Simulation summary

## tetragonal SrIr4Si2 (strontium iridium silicide) (space group P42/mnm)
r2SCAN results
interband part of Im ε(ω) at a photon energy of 3 eV: 19
interband part of Im ε(ω) at a photon energy of 5 eV: 6.4

## ZnMnO(PO4) (space group C2/c)
r²SCAN+U results
convex hull distance ΔE_hull: 25 meV/atom
mass per unit volume: 4.25 g/cm³

## MnPt3Co2 (space group Pm), on the lattice of MnFe3Co2
PBEsol+DMFT results
long-time d-shell moment in the paramagnet (maximum over sites): 1.116 μ_B
largest instantaneous d-shell magnetic moment: 2.292 μ_B
quasiparticle mass enhancement factor m*/mb: 1.726

## La3RhPd2 (space group Cmmm)
r2SCAN results
volume: 24.1 Å^3/atom

## trigonal MoSn3Se8 (molybdenum tin selenide) (space group P-3m1)
HSE06 results
electronic DOS in a window of about ±0.4 eV centered on the Fermi energy: 0.137 states/eV per atom

## spinel Ni2GeO4, temperature: 300 K
r²SCAN+U results
frequency below which phonons contribute 50% of κL: 76 cm⁻¹
frequency below which phonons contribute 90% of κL: 181 cm⁻¹

## orthorhombic La-Mg-Sn compound La2Mg3Sn4 (space group Cmce)
r2SCAN results
interband part of Im ε(ω) at a photon energy of 0.5 eV: 61
interband part of Im ε(ω) at a photon energy of 0.75 eV: 30
interband part of Im ε(ω) at a photon energy of 1 eV: 28
interband part of Im ε(ω) at a photon energy of 1.25 eV: 26
interband part of Im ε(ω) at a photon energy of 1.5 eV: 24
interband part of Im ε(ω) at a photon energy of 2 eV: 20

## monoclinic Ca3MgBr6Cl2 (space group C2/m)
r²SCAN+rVV10 results
average electron effective mass: 0.53 mₑ

## tetragonal LiCdPO4 (space group I-4)
PBEsol results
remark: without LO-TO splitting
top zone-centre optical mode: 994 cm⁻¹

## La5O4(TeO3)2Br3 (space group C2/m)
r2SCAN results
calculated minimum vertical gap between the valence and conduction bands: 4.02 eV
calculated band-gap energy (incl. SOC): 3.91 eV

## orthorhombic BaSrSb2O4Cl2 (space group Amm2)
MACE-MPA-0+D3(BJ) (machine-learned potential) results
remark: without LO-TO splitting
top zone-centre optical mode: 590 cm⁻¹

## orthorhombic Mg-Ni-In compound Mg3NiIn (space group Pmma)
r2SCAN results
density of states at the Fermi level: 0.32 per eV per atom

## triclinic SrMg2(AsO4)2 (space group P-1)
r2SCAN results
second-order elastic constant C45: -0.8 GPa
second-order elastic constant C46: -1.5 GPa
second-order elastic constant C56: 5.9 GPa

## monoclinic TiAsTe4 (space group Cm)
r²SCAN+D4 results
enthalpy of formation: -0.39 eV/atom

## cubic GaCr4Te8 (gallium chromium telluride) (space group F-43m)
r²SCAN+rVV10 results
enthalpy of formation: -0.42 eV/atom

## monoclinic InSbS (space group C2/m), Cl dopant on a S site, in the growth environment that most promotes this defect
r²SCAN+rVV10 with HSE06 band edges results
remark: further charges may be stable
formation energy at the VBM for charge state +1: 0.08 eV
formation energy at the VBM for charge state 0: 1.13 eV
formation energy at the VBM for charge state -1: 2.11 eV
formation energy at the VBM for charge state -2: 3.65 eV
formation energy at the VBM for charge state -3: 5.16 eV